r2SCAN run on NpCeK₂N₄ in P2/m finished: distance to the convex hull = 0.0 meV atom⁻¹, cohesion energy = 4.73 eV per atom, D_calc = 6.14 g cm⁻³, ΔEf with SOC = -1.107 eV per atom
HISS run on KNbO3 in Pm-3m, -0.5% uniaxial strain along [001] finished: energy at which optical absorption first reaches 10 per micrometre = 4.444 eV, reflectance (589 nm) = 14.59 %, refractive index at 589 nm = 2.236, optical constant k at λ = 589 nm = 0.000, refractive index at 193 nm = 2.369, optical constant k at λ = 193 nm = 1.315; vs lab value: unstrained KNbO3 (Amm2): refractive index = 2.33 (at 633 nm)
rVV10 run on Ti₃S₄Se₂ in Cm finished: formation energy from the elements = -1.33 eV per atom
HSE06 run on NbK₂O₂F₃ in Pnma finished: theoretical lowest direct bandgap = 4.75 eV, theoretical band gap including spin-orbit coupling = 4.75 eV
r2SCAN, by a search for non-collinear orders run on Fe₁₀Ni₇O₂₄ in C2/m finished: M_tot (noncollinear) = 0.00 μB per formula unit
HSE06 run on NbMn₂Sr₃O₉ in P3̄m1 finished: largest sphere-integrated Mn moment magnitude = 3.01 μB, largest sphere-integrated O moment magnitude = 0.12 μB
r2SCAN run on Ga₃Ca₃Si in C2/m finished: dNN(Ga–Si) = 2.55 angstrom, nearest-neighbour Ga–Ga distance = 2.65 angstrom, dNN(Ca–Ga) = 3.11 angstrom, dNN(Ca–Si) = 3.11 angstrom
r2SCAN run on SnGa₃Zn₄Ba₂ in P4̄m2 finished: imaginary part of the interband dielectric function at 3 eV = 15, imaginary part of the interband dielectric function at 5 eV = 5.2
r2SCAN run on CuBa₂GeSi₂ in Fmmm, neutral Cu-on-Si antisite, 24-atom host supercell finished: electronic density of states near the Fermi level (within about 0.4 eV) = 0.428 states/eV per atom
r2SCAN run on FeMg₂Ge₂ in C2/m finished: worst-axis resistivity scaling figure of merit ρ0 × λ = 43.7 ×10⁻¹⁶ Ω m²
r2SCAN+rVV10 run on NbAg₃Se₄ in P4̄3m finished: theoretical bandgap = 1.57 eV
PBEsol+DMFT at 600 K run on MgZn2FeSn2O8 in P2221, double counting: following, bands: pbesol, kelvin: 600 finished: magnetic-ion character at the poorer band edge in DMFT, set to 0 if gapless or if a wide band determines the gap = 0.00 %
PBEsol run on K₅RbP₂ in P3m1 finished: frequency of the lowest Γ-point optical mode (negative values denote imaginary frequencies) = 51.02 cm^-1
r2SCAN+rVV10 run on double perovskite AuAgCs₂Cl₆ in I4/mmm finished: cv at 298 K = 0.305 J g⁻¹ K⁻¹
r2SCAN run on In₄PSb₃ in R3m finished: cell length a = 4.524 angstrom, cell length c = 44.39 angstrom, D_calc = 5.417 g cm⁻³, mean distance to the closest neighbouring atom = 2.729 angstrom, distance from phosphorus to the closest atom in its first coordination shell = 2.564 angstrom, maximum first-shell P–neighbour separation r_max = 2.704 angstrom
r2SCAN+rVV10 run on SnLa₂N in Cccm finished: imaginary part of the interband dielectric function at 0.5 eV = 34, imaginary part of the interband dielectric function at 0.75 eV = 19, imaginary part of the interband dielectric function at 1 eV = 26, imaginary part of the interband dielectric function at 1.25 eV = 16, imaginary part of the interband dielectric function at 1.5 eV = 13, imaginary part of the interband dielectric function at 2 eV = 8.4
r2SCAN run on Y2Ir3PtAl4 in P-4m2 finished: ⟨ε2^inter⟩ (800–2500 nm) = 33
r2SCAN run on stannite-type GaZn₂CuSe₄ finished: shear modulus G = 31.1 GPa, E = 80.8 GPa, transverse contraction ratio = 0.30, D_calc = 5.41 g cm⁻³, bulk modulus under hydrostatic loading = 67.4 GPa, universal anisotropy factor AU = 0.80
MACE-MPA-0 (machine-learned potential) run on Al₃GaP₃As in P3m1 finished: volume = 21.5 Å³/atom
r2SCAN run on Ga₂ZnIr₂Co₂Ru in P4mm finished: formation energy from the elements = -0.17 eV per atom
PET-OMat-S (machine-learned potential) run on Au₃Rb₂CsAs₂ in R3̄m finished: volume = 33.2 Å³/atom
r2SCAN run on Zn₃Au₉La in C2/m finished: dNN(Au–Zn) = 2.60 angstrom, nearest-neighbour Zn–Zn distance = 2.67 angstrom, dNN(La–Au) = 3.23 angstrom
r2SCAN+rVV10 run on Zr3Cd2O in P4132, (210) surface finished: workfunction = 3.61 eV
r2SCAN run on PaSc₂Na₂S₆ in C2/m finished: theoretical lowest direct bandgap = 0.32 eV, theoretical band gap including spin-orbit coupling = 0.16 eV
r2SCAN run on Mn₃Mo₃B₄ in Amm2 finished: volume = 10.3 Å³/atom
PBEsol run on Lu₃LaS₈ in P1 finished: bulk modulus = 76 GPa
r2SCAN run on Al₉Ag₂Y₃ in Immm finished: median phonon energy weighted by contribution to the resistivity at 77 K = 13 meV
r2SCAN+rVV10 run on Cs₂GeSe₄ in C2/m finished: centroid of the Cs-projected phonon DOS = 54 cm^-1, centroid of the Ge-projected phonon DOS = 204 cm^-1, centroid of the Se-projected phonon DOS = 125 cm^-1
r2SCAN run on coesite (silicon dioxide), (010) surface plane (remark: may be polar) finished: surface energy per unit area = 2.57 J/m²; vs lab value: SiO2 (phase not stated): mean surface energy = 0.307 J/m² (silica)
MACE-MPA-0 (machine-learned potential) run on Sr2LaTaO6 in C2/m, -3% biaxial strain in the (001) plane, other dimensions held finished: E_strained − E_unstrained = 23.70 meV atom⁻¹, mean in-plane stress σ∥ (positive = tensile) = -8.632 GPa
r2SCAN+rVV10 run on BiSn₄ in R3̄m finished: reflectance trough wavelength = 630 nm, reflectance at the dip = 81 %
r2SCAN run on In₂Ti₄BN in P3̄m1 finished: worst-axis resistivity scaling figure of merit ρ0 × λ = 45.7 ×10⁻¹⁶ Ω m²